r2SCAN+rVV10 run on FeRhSe2 in #115 finished: Fe 3d PDOS at EF (states/eV/Fe atom) = 0.30, Rh 4d PDOS at EF (states/eV/Rh atom) = 0.58, Se 4p PDOS at EF (states/eV/Se atom) = 0.25
OFR2 run on Nb7W in #139 finished: average DOS within approximately ±0.2 eV of the Fermi level = 1.276 states/eV per atom
HSE06 with spin–orbit coupling run on AgInTeSe in I212121, holes finished: Seebeck coefficient S at T = 600 K and doping concentration 1e+18 cm⁻³ = 575 uV/K, Seebeck coefficient S at T = 600 K and doping concentration 1e+19 cm⁻³ = 379 uV/K, Seebeck coefficient S at T = 600 K and doping concentration 1e+20 cm⁻³ = 196 uV/K, Seebeck coefficient S at T = 600 K and doping concentration 1e+21 cm⁻³ = 73 uV/K
HSE06 run on TiCu4Al3 in I4/mmm (remark: doubtful: it relaxed to a cell whose proportions differ from the given one's by over 8%) finished: average DOS within approximately ±0.2 eV of the Fermi level = 0.267 states/eV per atom
r²SCAN run on amorphous W62Ni14Nb13Mo11 (remark: a learned potential made the glass; some cells are partly ordered) finished: Kubo–Greenwood ρdc at 300 K = 128 μΩ·cm
HSE06 run on Cr2ZnN in #194 finished: minimum optical phonon frequency ω_min at the Γ point (imaginary modes negative) = 84.45 cm^-1
GFN1-xTB (tight binding) run on Sn5Ge2Si3 in Imm2, -0.8% biaxial strain in the (100) plane finished: V/N = 27.5 A^3/atom
PBE0 run on monoclinic Ga2O3, N_O–Ga_i complex (remark: N_O–Ga_i(+4) may not be converged) finished: ε(4+/2+) − Ev = 1.03 eV
r2SCAN with HSE06 band edges run on GeSiS4 in #82, point defect V_S, Δμ at the growth limit of lowest defect ΔHf finished: formation energy in the +2 charge state with the Fermi level at the valence band maximum = -0.66 eV, formation energy in the +1 charge state with the Fermi level at the valence band maximum = 0.84 eV, formation energy in the 0 charge state with the Fermi level at the valence band maximum = 1.40 eV, formation energy in the -1 charge state with the Fermi level at the valence band maximum = 4.18 eV, formation energy in the -2 charge state with the Fermi level at the valence band maximum = 7.34 eV
r²SCAN run on Ti3NiIr2GaAl2 in Amm2, (011) surface, ending in half a plane of Ga over Ir finished: E_vac − EF = 4.48 eV
r2SCAN with HSE06 band edges run on Ba2GaNbO6 in Fm-3m, O vacancy finished: ε(-/2-) − Ev = 4.44 eV
r²SCAN run on Ca4Ti4O11 in #1 finished: bulk elastic modulus = 158 GPa